Simulation summary

CdCu3K4F12 (space group No. 229) by r2SCAN+U → electrons per atom (filled shells, K 3p) 6.0, band centre from the valence band top (filled shells, K 3p) -12.17 eV, electrons per atom (filled shells, Cu 3d) 9.1, band centre from the valence band top (filled shells, Cu 3d) -3.96 eV, electrons per atom (filled shells, Cd 4d) 9.9, band centre from the valence band top (filled shells, Cd 4d) -7.49 eV
C11H15NO (space group P-1) by r2SCAN+rVV10 → electrons per atom (filled shells, C 2p) 2.9, band centre from the valence band top (filled shells, C 2p) -4.31 eV, electrons per atom (filled shells, H 1s) 0.7, band centre from the valence band top (filled shells, H 1s) -5.11 eV, electrons per atom (filled shells, O 2p) 4.7, band centre from the valence band top (filled shells, O 2p) -2.61 eV
Sr2CaAu4Zn3 (space group P-4m2) by r2SCAN meta-GGA → electrons per atom (filled shells, Au 5d) 9.8, band centre from the Fermi level (filled shells, Au 5d) -4.78 eV, electrons per atom (filled shells, Zn 3d) 10, band centre from the Fermi level (filled shells, Zn 3d) -7.48 eV
BiEu2S4 (space group No. 62) by r2SCAN meta-GGA → electrons per atom (filled shells, S 3p) 4.7, band centre from the Fermi level (filled shells, S 3p) -2.50 eV
InCu2Ca5 (space group No. 140) by r2SCAN meta-GGA → electrons per atom (filled shells, Cu 3d) 9.9, band centre from the Fermi level (filled shells, Cu 3d) -2.99 eV, electrons per atom (filled shells, In 5s) 1.7, band centre from the Fermi level (filled shells, In 5s) -5.31 eV, electrons per atom (filled shells, In 5p) 3.8, band centre from the Fermi level (filled shells, In 5p) -1.18 eV
Ru2CaSi2 (space group No. 139) by r2SCAN meta-GGA → electrons per atom (filled shells, Ru 4d) 7.7, band centre from the Fermi level (filled shells, Ru 4d) -2.38 eV, electrons per atom (filled shells, Si 3p) 2.9, band centre from the Fermi level (filled shells, Si 3p) -3.43 eV
AlK2CsAs2 (space group No. 72) by r2SCAN+rVV10 → electrons per atom (filled shells, Cs 5p) 5.9, band centre from the valence band top (filled shells, Cs 5p) -10.02 eV, electrons per atom (filled shells, K 3p) 6.0, band centre from the valence band top (filled shells, K 3p) -14.79 eV, electrons per atom (filled shells, Al 3p) 1.9, electrons per atom (filled shells, As 4s) 1.6
YSc2MgCu4 (space group R-3m) by r2SCAN meta-GGA → electrons per atom (filled shells, Y 4d) 2.4, band centre from the Fermi level (filled shells, Y 4d) -1.98 eV, electrons per atom (filled shells, Sc 3d) 2.0, band centre from the Fermi level (filled shells, Sc 3d) -1.80 eV, electrons per atom (filled shells, Cu 3d) 9.7, band centre from the Fermi level (filled shells, Cu 3d) -3.27 eV
Pa2O2Cl5 (space group No. 65) by r2SCAN+rVV10 → electrons per atom (filled shells, Pa 6d) 1.6, band centre from the valence band top (filled shells, Pa 6d) -5.55 eV, electrons per atom (filled shells, Pa 5f) 1.6, band centre from the valence band top (filled shells, Pa 5f) -3.28 eV, electrons per atom (filled shells, O 2p) 4.4, band centre from the valence band top (filled shells, O 2p) -5.26 eV
Sn4Pd6Ba (space group No. 187) by r2SCAN meta-GGA → electrons per atom (filled shells, Sn 5p) 2.7, band centre from the Fermi level (filled shells, Sn 5p) -3.35 eV
Ba9Ge4O (space group No. 87) by r2SCAN meta-GGA → electrons per atom (filled shells, O 2p) 5.3, band centre from the valence band top (filled shells, O 2p) -3.43 eV
KPu2SnCl8 (space group P2/m) by r2SCAN+U → electrons per atom (filled shells, Sn 5s) 1.9, band centre from the Fermi level (filled shells, Sn 5s) -7.11 eV, electrons per atom (filled shells, Sn 5p) 1.1, band centre from the Fermi level (filled shells, Sn 5p) -6.10 eV, electrons per atom (filled shells, Cl 3p) 5.4, band centre from the Fermi level (filled shells, Cl 3p) -5.12 eV
MoBiO4 (space group No. 30) by r2SCAN+U → electrons per atom (filled shells, Bi 6s) 1.8, band centre from the valence band top (filled shells, Bi 6s) -9.28 eV, electrons per atom (filled shells, Bi 6p) 1.2, band centre from the valence band top (filled shells, Bi 6p) -5.48 eV, electrons per atom (filled shells, Mo 4d) 3.5, band centre from the valence band top (filled shells, Mo 4d) -5.01 eV
Ba3MgRuIrO9 (space group P-3m1) by r2SCAN meta-GGA → electrons per atom (filled shells, Ba 5p) 5.9, band centre from the valence band top (filled shells, Ba 5p) -11.98 eV, electrons per atom (filled shells, Ru 4d) 5.6, band centre from the valence band top (filled shells, Ru 4d) -4.92 eV, electrons per atom (filled shells, Ir 5d) 6.4, band centre from the valence band top (filled shells, Ir 5d) -4.66 eV
RhAuSe4 (space group No. 12) by r2SCAN meta-GGA → electrons per atom (filled shells, Au 5d) 9.5, band centre from the Fermi level (filled shells, Au 5d) -4.25 eV, electrons per atom (filled shells, Rh 4d) 7.9, band centre from the Fermi level (filled shells, Rh 4d) -2.88 eV, electrons per atom (filled shells, Se 4p) 4.2, band centre from the Fermi level (filled shells, Se 4p) -3.79 eV
C24H16Cd2N14O6 (space group No. 2) by r2SCAN+rVV10 → electrons per atom (filled shells, Cd 4d) 10, band centre from the valence band top (filled shells, Cd 4d) -6.69 eV, electrons per atom (filled shells, C 2p) 2.7, band centre from the valence band top (filled shells, C 2p) -5.32 eV, electrons per atom (filled shells, O 2p) 4.5, band centre from the valence band top (filled shells, O 2p) -3.50 eV
BaOHBr (space group No. 186) by r2SCAN meta-GGA → electrons per atom (filled shells, Ba 5p) 5.9, band centre from the valence band top (filled shells, Ba 5p) -10.12 eV, electrons per atom (filled shells, O 2p) 5.3, band centre from the valence band top (filled shells, O 2p) -1.37 eV, electrons per atom (filled shells, H 1s) 0.3, band centre from the valence band top (filled shells, H 1s) -4.00 eV
V2Cd2O7 (space group No. 2) by r2SCAN meta-GGA → electrons per atom (filled shells, Cd 4d) 9.9, band centre from the valence band top (filled shells, Cd 4d) -5.98 eV, electrons per atom (filled shells, V 3d) 2.9, band centre from the valence band top (filled shells, V 3d) -2.98 eV, electrons per atom (filled shells, O 2p) 4.9, band centre from the valence band top (filled shells, O 2p) -2.03 eV
Al3Ga4AuSr2 (space group No. 115) by r2SCAN meta-GGA → electrons per atom (filled shells, Au 5d) 9.6, band centre from the Fermi level (filled shells, Au 5d) -4.92 eV, electrons per atom (filled shells, Ga 4s) 1.2, band centre from the Fermi level (filled shells, Ga 4s) -6.58 eV, electrons per atom (filled shells, Ga 4p) 2.5, band centre from the Fermi level (filled shells, Ga 4p) -2.94 eV
SnMn3Ta2 (space group No. 194) by r2SCAN meta-GGA → electrons per atom (filled shells, Sn 5p) 3.2, band centre from the Fermi level (filled shells, Sn 5p) -4.00 eV
C6H6As2Cl4N2 (space group No. 2) by r2SCAN+rVV10 → electrons per atom (filled shells, C 2p) 2.8, band centre from the valence band top (filled shells, C 2p) -4.67 eV, electrons per atom (filled shells, H 1s) 0.7, band centre from the valence band top (filled shells, H 1s) -5.09 eV, electrons per atom (filled shells, As 4s) 1.7, band centre from the valence band top (filled shells, As 4s) -8.91 eV
AlIr2TiY (space group No. 119) by r2SCAN meta-GGA → electrons per atom (filled shells, Al 3p) 2.2, band centre from the Fermi level (filled shells, Al 3p) -3.58 eV
PtAuBi6 (space group R-3) by r2SCAN+rVV10 → electrons per atom (filled shells, Bi 6p) 3.1, band centre from the Fermi level (filled shells, Bi 6p) -2.92 eV
C4H8Li2O8 (space group No. 2) by r2SCAN+rVV10 → electrons per atom (filled shells, H 1s) 0.5, band centre from the valence band top (filled shells, H 1s) -6.25 eV, electrons per atom (filled shells, C 2p) 2.2, band centre from the valence band top (filled shells, C 2p) -5.50 eV, electrons per atom (filled shells, O 2p) 4.8, band centre from the valence band top (filled shells, O 2p) -3.30 eV
HgCuAgGeSe4 (space group No. 82) by r2SCAN+rVV10 → electrons per atom (filled shells, Ag 4d) 9.8, band centre from the Fermi level (filled shells, Ag 4d) -3.71 eV, electrons per atom (filled shells, Cu 3d) 9.7, band centre from the Fermi level (filled shells, Cu 3d) -1.94 eV, electrons per atom (filled shells, Hg 5d) 10, band centre from the Fermi level (filled shells, Hg 5d) -7.14 eV
CuPt-ordered InGaAs2 (space group R3m) by r2SCAN+rVV10 → electrons per atom (filled shells, As 4s) 1.5, band centre from the valence band top (filled shells, As 4s) -10.92 eV, electrons per atom (filled shells, As 4p) 3.7, band centre from the valence band top (filled shells, As 4p) -2.91 eV
Ca2Ni4Ga3Sn (space group P-4m2) by r2SCAN meta-GGA → electrons per atom (filled shells, Sn 5s) 1.4, band centre from the Fermi level (filled shells, Sn 5s) -7.82 eV, electrons per atom (filled shells, Sn 5p) 3.0, band centre from the Fermi level (filled shells, Sn 5p) -3.34 eV
Y3Te2S (space group No. 139) by r2SCAN+rVV10 → electrons per atom (filled shells, Y 4d) 2.2, electrons per atom (filled shells, Te 5s) 1.6, band centre from the Fermi level (filled shells, Te 5s) -12.76 eV, electrons per atom (filled shells, Te 5p) 4.5, band centre from the Fermi level (filled shells, Te 5p) -4.41 eV, electrons per atom (filled shells, S 3p) 4.6
NiCo7Fe2 (space group No. 12) by r2SCAN meta-GGA → electrons per atom (filled shells, Fe 3d) 6.7, band centre from the Fermi level (filled shells, Fe 3d) -2.99 eV, electrons per atom (filled shells, Co 3d) 7.8, band centre from the Fermi level (filled shells, Co 3d) -2.90 eV, electrons per atom (filled shells, Ni 3d) 8.8, band centre from the Fermi level (filled shells, Ni 3d) -2.58 eV
Al3CoSc (space group No. 62) by r2SCAN meta-GGA → electrons per atom (filled shells, Sc 3d) 1.8, band centre from the Fermi level (filled shells, Sc 3d) -1.80 eV, electrons per atom (filled shells, Co 3d) 8.1, band centre from the Fermi level (filled shells, Co 3d) -1.81 eV, electrons per atom (filled shells, Al 3p) 2.3, band centre from the Fermi level (filled shells, Al 3p) -3.45 eV
SnPd6SbTe (space group No. 107) by r2SCAN meta-GGA → electrons per atom (filled shells, Te 5p) 4.0, band centre from the Fermi level (filled shells, Te 5p) -4.24 eV
C24H16O4 (space group C2) by r2SCAN+rVV10 → electrons per atom (filled shells, C 2p) 2.7, band centre from the valence band top (filled shells, C 2p) -4.89 eV, electrons per atom (filled shells, H 1s) 0.7, band centre from the valence band top (filled shells, H 1s) -5.48 eV, electrons per atom (filled shells, O 2p) 4.6, band centre from the valence band top (filled shells, O 2p) -3.31 eV